HgCl (space group I4/mmm); r²SCAN; cohesive energy: 1.57 eV/atom [expt.: cohesive energy 631.21 kJ/mol for Hg2Cl2 (enthalpy of atomisation at 298 K)]
BaSrSiSe4 (space group P21/m, no. 11); r2SCAN+rVV10; hull distance: 29 meV atom⁻¹; cohesive energy of the solid: 4.48 eV/atom; density ρ: 4.69 g/cm³
HfPdGa (space group P-62m, no. 189); r²SCAN; product of resistivity and electron mean free path along the least favourable axis: 313 ×10⁻¹⁶ Ω m²
PtRh2Te2 (space group Ibam, no. 72); r²SCAN; modulus of rigidity: 46.1 GPa; modulus of elasticity: 125 GPa; Poisson's ratio (μ): 0.36; density ρ: 11.6 g/cm³; K: 144 GPa; elastic anisotropy (universal index): 1.1
Al5GaNP3As2 (space group Pm, no. 6); GGA-PBEsol; cell volume per atom: 19.2 Å3/atom
Tl3AsO4 (space group P63, no. 173), temperature: 300; r²SCAN; c-axis lattice thermal conductivity at 300 K from the Boltzmann transport equation with r2SCAN: 0.97 W m-1 K-1
Ta2VIr3Ge3 (space group Imm2, no. 44), (031) surface plane; r²SCAN (remark: may be polar); surface energy per unit area: 2.14 J/m2
RuCoCuAl (space group F-43m); GGA-PBEsol; density of states N(E) averaged over approximately E_F ± 0.2 eV: 1.180 states/eV per atom; Fermi-surface average of v_F: 2.689 10⁵ m/s; spin polarisation near the Fermi level: -41.04 %; G_VRH: 76.64 GPa; Hill Young's modulus E_H: 204.1 GPa; elastic stiffness coefficient c11: 240.6 GPa
PrV2O6(IO3) (space group Pbcm, no. 57), at 600 K; r²SCAN; intragranular κ_lat along the a axis (grain size 100 nm): 1.0 W m-1 K-1; grain-interior phonon thermal conductivity parallel to b at 100 nm grain size: 0.85 W m-1 K-1; c-axis lattice thermal conductivity of a single 100 nm grain: 1.9 W m-1 K-1
Ba2Pt2Ge (space group C2/c, no. 15); r²SCAN; average interband dielectric loss factor ε″ over the 800–2500 nm band: 27
GdAlO3 perovskite, (001) surface plane, 2 O termination above O, from the bulk band edges; HSE; CBM depth below vacuum: 0.63 eV
Rb2CuCr4O14·2H2O (space group P-1, no. 2); r2SCAN+U; magnetic moment: 0.04 μ_B/atom